HSE06 predicts that RbLiThO3 (Cmcm) has a theoretical minimum direct band gap of 5.47 eV, a bandgap calculated with spin–orbit coupling (SOC) of 4.99 eV and a theoretical spin-orbit-corrected direct band-gap energy of 5.17 eV.
r²SCAN gives Sr2MgIn3 (Fmmm) a Bader partial charge averaged over Sr sites of 1.31 e, a Bader partial charge averaged over Mg sites of 1.13 e and a Bader partial charge averaged over In sites of -1.25 e.
r2SCAN+U+rVV10 predicts that Al2NbWO4Cl8 (C2/m) has a calculated density of 3.73 g/cm3 and a signed distance to the hull of all other phases (positive above) of 102 meV atom⁻¹.
r2SCAN+rVV10 gives Sr6P2NS (P21/c, No. 14) a per-atom electron population of the occupied P(3p) states of 4.9, a barycentre of the filled part of the P 3p band referenced to the Fermi energy of -2.50 eV, a per-atom electron population of the occupied N(2p) states of 4.9, a barycentre of the filled part of the N 2p band referenced to the Fermi energy of -2.23 eV, a per-atom electron population of the occupied S(3p) states of 5.4 and a barycentre of the filled part of the S 3p band referenced to the Fermi energy of -4.19 eV.
r2SCAN+rVV10 predicts that ZnSnAs2 (101) [I-42d]/CdSnAs2 (101) [I-42d], fit 3 has a W_sep of 1.41 J m-2, a shortest interfacial contact distance of 2.48 Å and an interface dipole barrier of 0.18 eV.
r²SCAN predicts that Cd2Si2As3P (C2, No. 5) (for T = 600 K) has a phonon frequency below which 50% of the heat is carried of 31 cm⁻¹ and a phonon frequency below which 90% of the heat is carried of 74 cm⁻¹.
HSE06 gives hafnium at the yttrium position adjacent to an oxygen vacancy defect in C-type yttrium sesquioxide (remark: shallow levels aren't counted) a maximum stable defect charge q of 3 e and a lower limit of the stable charge-state range of -2 e.
PBE0 predicts that silicon at the zinc position adjacent to a hydrogen interstitial in wurtzite zinc monoxide (P63mc, No. 186) has an E_bind ((Si(Zn)-H(i)) (q = +3) from Si(Zn) (q = +2) + H(i) (q = +1), energy cost of separating the pair) of -0.92 eV.
r²SCAN gives Ba2Ga2Ge (C2/m) a shear modulus of elasticity of 21.3 GPa, a Young's modulus E of 52.9 GPa, a negative ratio of transverse to axial strain of 0.24, a calculated density of 5.22 g/cm3, a bulk modulus (K) of 33.2 GPa and a Ranganathan–Ostoja-Starzewski anisotropy index of 1.6.
r²SCAN predicts that the lithium platinum phosphide Li2PtP (R3m, No. 160) has a Fermi-level density of states g(EF) in the presence of SOC of 0.30 per eV per atom and an atomization energy per atom with SOC of 3.72 eV per atom.
r²SCAN predicts that the barium rhodium titanium oxide Ba2RhTiO6 (Fm-3m, No. 225) has a perceptual lightness L* of 54, an a* (CIELAB colour) of 3, a CIELAB b* (+ yellow, − blue) of -8 and a CIELAB chroma C* of 9.
r²SCAN gives a (0001) slab of tantalum niobium nitride Ta3Nb4N8 (P-6m2, No. 187) a specific surface energy of 1.04 J m-2.
r2SCAN+rVV10 gives K5O2I (Cmcm, No. 63) a theoretical minimum direct band gap of 1.12 eV and a bandgap calculated with spin–orbit coupling (SOC) of 1.08 eV.
HSE06 predicts that the strontium magnesium antimonide SrMg2Sb2 (P-3m1, No. 164) has a theoretical bandgap of 1.50 eV.
rev-vdW-DF2 predicts that GdRu2 (P63/mmc) has a spin moment at the Gd site of 6.97 Bohr magnetons and a spin moment at the Ru site of 0.13 Bohr magnetons.
GGA-PBEsol predicts that TiMoGe2Si2 (Amm2) (+2% uniaxial strain along [001]) has a frequency of the lowest Γ-point optical mode (negative values denote imaginary frequencies) of 135.2 cm⁻¹.